Simulation summary

According to rVV10, La3YO4Br2I2 (I4mm) has a bulk modulus of 38 GPa.
According to DFT-r2SCAN, monoclinic AuBa₈Ga₂ (C2/m) has a volume of 43 Å³ per atom.
According to r2SCAN+rVV10, orthorhombic AsSn₃ (Pmm2) has a resistivity times mean free path along worst axis of 16.5 ×10⁻¹⁶ Ω m².
According to DFT-r2SCAN, tetragonal AgMg₂Sn (P4/mmm) has a formation energy of -0.1 eV per atom.
At the DFT-r2SCAN level, trigonal GeMg₆Sn₂ (P3̄m1) shows a calculated least direct gap of 0.62 eV.
At the the study of a magnetic slab (r2SCAN) level, K2NiF4-type Ba₂O₄Ru (face: (0 0 1)) shows a rise of the most magnetic element's moment at the face of 0.01 μB.
According to DFT-r2SCAN, rhombohedral Eu₂Ir₃Rh (R3̄m) has a formation energy of -0.6 eV per atom.
At the DD-RSH-CAM level, a beryllium-for-aluminum substitution (Be_Al) in orthorhombic AlF₃ (Cmcm) (site 4a: 0 0 0) (remark: further charges may be stable) shows a transition level above valence band (0/-1) of 5.85 eV and a transition level below conduction band (0/-1) of 9.79 eV.
According to r2SCAN+rVV10 with HSE06 band edges, a film of half-Heusler ZrCoBi(110) on tetragonal AgInS₂(101) has a valence offset (film less substrate) of 0.451 eV and a conduction offset (film less substrate) of 0.292 eV.
According to r2SCAN with HSE06 band edges, a nitrogen-on-gallium antisite defect (N_Ga) in monoclinic ordered Ga₀.₁₂₅Al₀.₈₇₅N (Cm) has a zero phonon line (hole capture at charge -1) of 2.86 eV, a relaxation energy (hole capture at charge -1) of 1.03 eV, a mean phonon energy (hole capture at charge -1) of 58 meV, a lower bound on the Huang Rhys factor (hole capture at charge -1) of 17.6, a classical barrier to nonradiative capture (hole capture at charge -1) of 0.81 eV and an emission peak if radiative (hole capture at charge -1) of 1.83 eV.
At the rVV10 level, a bismuth-for-germanium substitution (Bi_Ge) (5-fold site) in tetragonal Fe₂Ge₃ (P4̄c2) (site fraction 1/24) shows a net spin moment of the cell of 0.999 μB and a largest spin moment on one atom of 0.385 μB.
According to DFT-r2SCAN, orthorhombic LuMn₂ (Cmcm) has a mean Bader basin volume (Lu) of 16.4 Å³ and a mean Bader basin volume (Mn) of 19.2 Å³.
At the DFT-PBEsol level, tetragonal Ga₂IrMn₂Ni₃ (P4̄m2) shows a bulk modulus of 194 GPa.
According to r2SCAN+rVV10, monoclinic Cl₆Hg₃NpSe₂ (C2/m) has a hole mass (at 2° from the normal to the bc plane) of 2.1 m_e, a hole mass (at 2° from c) of 4.0 m_e and a hole mass (along b) of 4.1 m_e.
At the r2SCAN+rVV10 level, C11H11F2NO3 (P21) shows an electron density of states mass of 8.4 m_e, an effective density of conduction states at 300 K of 6.1e+20 per cm³, a distance to the next conduction band of 0.00 eV, a hole mass of 4.6 m_e, a hole density of states mass of 7.8 m_e and an effective density of valence states at 300 K of 5.5e+20 per cm³.
At the r2SCAN+U+rVV10 level, rhombohedral Co₃O₈Te (R3̄m) shows a states at the Fermi level per eV per atom of its element (Co 3d) of 0.072, a states at the Fermi level per eV per atom of its element (Te 5s) of 0.00, a states at the Fermi level per eV per atom of its element (Te 5p) of 0.00 and a states at the Fermi level per eV per atom of its element (O 2p) of 0.030.
According to DFT-r2SCAN, rhombohedral BaCuF₆ (R3̄m) has a colour CIELAB (L*) of 43, a colour CIELAB (a*) of 0.00, a colour CIELAB (b*) of -2 and a colour CIELAB (C*) of 2.
According to DFT-r2SCAN, TiCuAu (I4mm) has a field gradient Vzz (Ti) of 1.26 ×10²¹ V/m², a field gradient's asymmetry (Ti) of 0.00, a quadrupole coupling size (Ti) of 7.55 MHz, a highest NQR line (Ti) of 1.62 MHz, a field gradient Vzz (Cu) of -0.05 ×10²¹ V/m² and a field gradient's asymmetry (Cu) of 0.00.
According to r2SCAN+rVV10, an orthorhombic NiGe(001)/tetragonal Ba₂HfS₄(001) stack has a shortest distance across of 2.44 Å and an interface dipole of 1.54 eV.
At the perturbation theory (r2SCAN) level, ThNiSn (F-43m) shows an electronic permittivity, as AMSET was given it of 25.7.
At the DFT-r2SCAN level, a monoclinic O₆PdSe₂(011) slab (P2₁/c) (O-terminated, with Se and O beneath, from the bulk band edges) shows a surface ionization energy of 8.6 eV.
At the DFT-HSE06 level, monoclinic ordered In₀.₅Ga₀.₅As₀.₂₅P₀.₇₅ (C2) shows a calculated least direct gap of 1.63 eV, a calculated band gap with spin-orbit coupling of 1.58 eV, a density of 4.74 g/cm³ and an energy above competing phases of 25 meV/atom.
At the DFT-r2SCAN level, AgBS2 (I-42d) shows a nearest neighbours (B–S) of 1.95 Å and a nearest neighbours (Ag–S) of 2.55 Å.
At the r2SCAN + spin-orbit coupling level, mobile holes (h⁺) in rhombohedral AlGeTe (R3̄m) (remark: The undoped crystal's own electrons and holes change the coefficient by 10 μV/K or more up to 10¹⁸ per cm³ at 900 K, and the second set's often at heavier doping and lower temperature too. Those values hang on the gap, and on giving electrons and holes the same relaxation time. r2SCAN usually makes a gap too narrow. HSE06 gives these bands a gap of 1.19 eV) shows a Seebeck coefficient at 900 K (doping 1e+18 per cm³) of 493 μV/K, a Seebeck coefficient at 900 K (doping 1e+19 per cm³) of 345 μV/K and a Seebeck coefficient at 900 K (doping 1e+20 per cm³) of 166 μV/K.
At the DFT-r2SCAN level, rhombohedral MgN₂Zr (R3̄m) shows a static dielectric constant of 49.
According to r2SCAN with HSE06 band edges, a nitrogen vacancy defect (v_N) in monoclinic Mg₃N₆Ti₂Zr (C2/m) (Wyckoff 8j, x = 0.25, y = 0.17, z = 0.27) (remark: further charges may be stable; By its imaginary polar vibration the perfect crystal would distort at 0 K, and these numbers are for the undistorted form) has a unpaired electrons (charge +3) of 0.00, a unpaired electrons (charge +2) of 1 and a unpaired electrons (charge +1) of 0.00.
According to DFT-PBEsol, rhombohedral AsGa₂In₅P₆ (R3m) has a volume of 24 Å³ per atom.
According to DFT-r2SCAN, orthorhombic CuS₅SbSr₂ (Cmc2₁) has a field gradient Vzz (Cu) of 6.51 ×10²¹ V/m², a field gradient's asymmetry (Cu) of 0.13, a quadrupole coupling size (Cu) of 34.7 MHz, a highest NQR line (Cu) of 17.4 MHz, a field gradient Vzz (Sb) of -8.86 ×10²¹ V/m² and a field gradient's asymmetry (Sb) of 0.24.
At the r2SCAN+U level, BaYFe2O5 (P4/mmm) shows an elastic constant (C11) of 287 GPa, an elastic constant (C12) of 166 GPa, an elastic constant (C13) of 70.7 GPa, an elastic constant (C33) of 201 GPa, an elastic constant (C44) of 65.2 GPa and an elastic constant (C66) of 134 GPa.
At the r2SCAN+rVV10 level, CsPbHgCl5 (C2/c) shows a mean Bader charge (Cs) of 0.88 e, a mean Bader charge (Pb) of 1.34 e, a mean Bader charge (Hg) of 0.90 e and a mean Bader charge (Cl) of -0.63 e.
At the r2SCAN+rVV10 level, tetragonal Cs₂RbTaTe₄ (I4̄2m) shows an energy above hull of 55 meV/atom, a cohesive energy of 3.56 eV/atom, a density of 4.81 g/cm³ and a formation energy with spin-orbit coupling of -0.964 eV/atom.
According to DFT-r2SCAN, Sc6HfIn (P4/mmm) has a reflectance (450 nm) of 46 %, a reflectance (550 nm) of 53 %, a reflectance (633 nm) of 55 % and a reflectance (650 nm) of 55 %.